Calculated properties

Formula & Theory & Remark & Result \\
\hline
a-Si0.27As0.07Sb0.08Se0.58 & r²SCAN+rVV10 & a learned potential made the glass & site-averaged As Born charge 0.08 e; site-averaged Sb Born charge 1.68 e; site-averaged Se Born charge -1.28 e; site-averaged Si Born charge 2.15 e \\
amorphous Al67Hf17La16 oxynitride with 42% N & r²SCAN+rVV10 & a learned potential made the glass & site-averaged Al Born charge 2.66 e; site-averaged Hf Born charge 4.38 e; site-averaged La Born charge 4.13 e; site-averaged N Born charge -2.65 e; site-averaged O Born charge -2.27 e \\
amorphous Hf55Sc45 oxide & r²SCAN+rVV10 & a learned potential made the glass & site-averaged Hf Born charge 4.95 e; site-averaged O Born charge -2.50 e; site-averaged Sc Born charge 3.80 e \\
a-La0.5Nb0.19Si0.17Bi0.14O1.775 & r²SCAN+rVV10 & a learned potential made the glass & site-averaged Bi Born charge 3.73 e; site-averaged La Born charge 4.23 e; site-averaged Nb Born charge 5.27 e; site-averaged O Born charge -2.36 e; site-averaged Si Born charge 3.27 e \\
a-Ge0.08As0.12S0.8 & r²SCAN+rVV10 & a learned potential made the glass & site-averaged As Born charge 1.68 e; site-averaged Ge Born charge 2.51 e; site-averaged S Born charge -0.50 e \\
a-Ta0.5Ti0.29Al0.21O2.145 & r²SCAN+rVV10 & a learned potential made the glass & site-averaged Al Born charge 3.29 e; site-averaged O Born charge -2.36 e; site-averaged Ta Born charge 5.95 e; site-averaged Ti Born charge 4.87 e \\